Computed values

According to r2SCAN+rVV10, Bi1 Hg1 Li2 (Fm-3m) has an atomic volume of 20.1 Å3/atom.
According to the study of a defect (r2SCAN, along one configuration coordinate), Cu on Be's site in BeZnSi2As4 (I-4) has a FWHM of the defect emission band at 300 K of 0.13 eV.
According to DFT (r2SCAN), In1 Mg2 Ru1 (Imm2) has a C44 of 36.6 GPa, a C55 of 106 GPa and a C66 of 86.2 GPa.
According to DFT (LDA), Br1 Cl3 Nb1 (C2/m) has a calculated HOMO-LUMO gap of 0.871 eV.
According to DFT (r2SCAN), Au4 In1 Ti1 (Pmmm) has an atomic volume of 17.9 Å3/atom.
At the HSE06+SOC level, electrons in TaON (C2/m) shows an absolute Seebeck coefficient S(T = 300 K) at doping level N = 1e+18 cm⁻³ of -601 uV/K, an absolute Seebeck coefficient S(T = 300 K) at doping level N = 1e+19 cm⁻³ of -404 uV/K, an absolute Seebeck coefficient S(T = 300 K) at doping level N = 1e+20 cm⁻³ of -215 uV/K and an absolute Seebeck coefficient S(T = 300 K) at doping level N = 1e+21 cm⁻³ of -65 uV/K.
According to r2SCAN+U+rVV10 shifted to the HSE06 gap, NaNiCl4 (P-1) has a n(0) of 2.44, an optical dielectric constant of 5.94, a refractive index at 589 nm of 1.99, a long-wavelength birefringence of 0.961, a Δn(589 nm) of 0.636 and a direct-transition absorption onset at α = 1 × 10⁴ cm⁻¹ of 1.21 eV.
According to DFT (r2SCAN), RbCu5Se3 (Pmma) has a bulk modulus B0 of 36 GPa.
According to DFT (r2SCAN), K4 O12 Zr5 (P-3m1) has a Bader volume averaged over K sites of 18.1 Å^3, a Bader volume averaged over Zr sites of 10.7 Å^3 and a Bader volume averaged over O sites of 15.2 Å^3.
At the vdW-DF2 level, F5 Li2 Mo1 O1 (Cm) shows a maximum local spin moment of 0.801 μB.
At the HISS+SOC level, ZrTi2InC (P4/mmm) shows an atomic volume of 16.1 Å3/atom.
At the DFT (r2SCAN) level, Ag1 Ga1 S5 Zn3 (P1) shows an ε_elec from r2SCAN of 5.70.
At the r2SCAN shifted to the HSE06 gap level, NaAlSiO4 (Pca21) shows a n(0) of 1.50, an optical dielectric constant of 2.25, a refractive index at 589 nm of 1.51, a long-wavelength birefringence of 0.001, a Δn(589 nm) of 0.001 and an Abbe value of 75. When NaAlSiO4 (carnegieite) is measured, the size of the birefringence is 0.005 (at 589 nm). When NaAlSiO4 (nepheline, P63) is measured, the refractive index is 1.537 (at 589 nm).
According to PBEsol+DMFT, Se4 V5 (I4/m) has a largest local d moment surviving at long times in the paramagnet of 0.373 μB and a largest instantaneous d-shell moment m_inst of 1.940 μB.
At the r2SCAN+rVV10 level, Ce2 K2 S6 U1 (C2/m) shows a Ce-site μ_spin magnitude (incl. SOC) of 0.97 μB and a U-site μ_spin magnitude (incl. SOC) of 1.78 μB.
According to DFT (r2SCAN), Cu2 Si1 (Cmcm) has a reflectivity for light of wavelength 450 nm of 62 %, a reflectivity for light of wavelength 550 nm of 62 %, a reflectivity for light of wavelength 633 nm of 63 % and a reflectivity for light of wavelength 650 nm of 63 %.